Al2Pd2Ca (I4/mmm, No. 139) was studied in r²SCAN, where its interband ε2 (3 eV) equals 4.0 and its interband ε2 (5 eV) equals 4.9.
Within r2SCAN+rVV10, Bi2K (Fd-3m, No. 227) is found to have an interband ε2 (0.5 eV) of 132, an interband ε2 (0.75 eV) of 53, an interband ε2 (1 eV) of 24, an interband ε2 (1.25 eV) of 10, an interband ε2 (1.5 eV) of 5.2 and an interband ε2 (2 eV) of 2.3.
AgCu5Pt4 (Pmmm, No. 47) was studied in r²SCAN, where its interband ε2 (0.5 eV) equals 61, its interband ε2 (0.75 eV) equals 34, its interband ε2 (1 eV) equals 27, its interband ε2 (1.25 eV) equals 25, its interband ε2 (1.5 eV) equals 23 and its interband ε2 (2 eV) equals 18.
LaSr2N2 (R-3m, No. 166) was studied in r2SCAN+rVV10, where its interband ε2 (3 eV) equals 5.2 and its interband ε2 (5 eV) equals 3.8.
SrPd3Sb (Imma) was studied in r²SCAN, where its interband ε2 (0.5 eV) equals 32, its interband ε2 (0.75 eV) equals 21, its interband ε2 (1 eV) equals 14, its interband ε2 (1.25 eV) equals 20, its interband ε2 (1.5 eV) equals 24 and its interband ε2 (2 eV) equals 15.
Zr3LaN4 (P6_3/mmc, No. 194) was studied in r²SCAN, where its interband ε2 (3 eV) equals 2.5 and its interband ε2 (5 eV) equals 6.2.
SnInSb (Cm, No. 8) was studied in r2SCAN+rVV10, where its interband ε2 (0.5 eV) equals 109, its interband ε2 (0.75 eV) equals 78, its interband ε2 (1 eV) equals 69, its interband ε2 (1.25 eV) equals 61, its interband ε2 (1.5 eV) equals 47 and its interband ε2 (2 eV) equals 31.
Al7Ag3 (P-1, No. 2) was studied in r²SCAN, where its interband ε2 (3 eV) equals 13 and its interband ε2 (5 eV) equals 2.4.
Within r²SCAN, Au2Mg (Cmcm, No. 63) is found to have an interband ε2 (0.5 eV) of 57, an interband ε2 (0.75 eV) of 58, an interband ε2 (1 eV) of 37, an interband ε2 (1.25 eV) of 27, an interband ε2 (1.5 eV) of 21 and an interband ε2 (2 eV) of 11.
Au2NbZrGe4 (P4mm, No. 99) was studied in r²SCAN, where its interband ε2 (0.5 eV) equals 27, its interband ε2 (0.75 eV) equals 35, its interband ε2 (1 eV) equals 40, its interband ε2 (1.25 eV) equals 44, its interband ε2 (1.5 eV) equals 37 and its interband ε2 (2 eV) equals 33.
Sc3Fe2Zn (P4/mmm) was studied in r²SCAN, where its interband ε2 (0.5 eV) equals 40, its interband ε2 (0.75 eV) equals 30, its interband ε2 (1 eV) equals 28, its interband ε2 (1.25 eV) equals 21, its interband ε2 (1.5 eV) equals 19 and its interband ε2 (2 eV) equals 14.
Ag2Pd5Mg (I4/mmm, No. 139) was studied in r²SCAN, where its interband ε2 (3 eV) equals 10 and its interband ε2 (5 eV) equals 4.5.
Within r²SCAN, AgHf2C (Cmcm, No. 63) is found to have an interband ε2 (3 eV) of 9.8 and an interband ε2 (5 eV) of 7.3.
Within r²SCAN, Pt2Y5As (I4/mcm, No. 140) is found to have an interband ε2 (3 eV) of 9.7 and an interband ε2 (5 eV) of 8.7.
Within r²SCAN, Sn3ZnHf5 (P6_3/mcm, No. 193) is found to have an interband ε2 (3 eV) of 15 and an interband ε2 (5 eV) of 11.
ScFeCoB2 (I-4m2) was studied in r²SCAN, where its interband ε2 (3 eV) equals 14 and its interband ε2 (5 eV) equals 7.2.
IrSrAs (P2_13, No. 198) was studied in r²SCAN, where its interband ε2 (0.5 eV) equals 20, its interband ε2 (0.75 eV) equals 21, its interband ε2 (1 eV) equals 26, its interband ε2 (1.25 eV) equals 25, its interband ε2 (1.5 eV) equals 15 and its interband ε2 (2 eV) equals 15.
Bi3Ba4O10 (I4/mmm, No. 139) was studied in r²SCAN, where its interband ε2 (0.5 eV) equals 6.0, its interband ε2 (0.75 eV) equals 3.8, its interband ε2 (1 eV) equals 15, its interband ε2 (1.25 eV) equals 0.06, its interband ε2 (1.5 eV) equals 0.02 and its interband ε2 (2 eV) equals 0.00.
Within r²SCAN, Hf4ZrZn5 (P4/mmm) is found to have an interband ε2 (0.5 eV) of 42, an interband ε2 (0.75 eV) of 38, an interband ε2 (1 eV) of 30, an interband ε2 (1.25 eV) of 24, an interband ε2 (1.5 eV) of 27 and an interband ε2 (2 eV) of 27.
InPt4Sc3 (R-3m, No. 166) was studied in r²SCAN, where its interband ε2 (0.5 eV) equals 124, its interband ε2 (0.75 eV) equals 56, its interband ε2 (1 eV) equals 28, its interband ε2 (1.25 eV) equals 14, its interband ε2 (1.5 eV) equals 9.0 and its interband ε2 (2 eV) equals 7.4.
Pd2Fe (I4/mmm, No. 139) was studied in r²SCAN, where its interband ε2 (0.5 eV) equals 48, its interband ε2 (0.75 eV) equals 29, its interband ε2 (1 eV) equals 20, its interband ε2 (1.25 eV) equals 28, its interband ε2 (1.5 eV) equals 29 and its interband ε2 (2 eV) equals 22.
Within r²SCAN, Mg3Pd2Zn9 (Immm) is found to have an interband ε2 (0.5 eV) of 124, an interband ε2 (0.75 eV) of 72, an interband ε2 (1 eV) of 51, an interband ε2 (1.25 eV) of 33, an interband ε2 (1.5 eV) of 26 and an interband ε2 (2 eV) of 19.
Within r2SCAN+rVV10, BaBi4O6Br2 (I4/mmm) is found to have an interband ε2 (0.5 eV) of 0.13, an interband ε2 (0.75 eV) of 0.60, an interband ε2 (1 eV) of 0.80, an interband ε2 (1.25 eV) of 0.69, an interband ε2 (1.5 eV) of 0.64 and an interband ε2 (2 eV) of 1.0.
Within r²SCAN, SnAg14Mg (P4/mmm, No. 123) is found to have an interband ε2 (3 eV) of 4.2 and an interband ε2 (5 eV) of 3.5.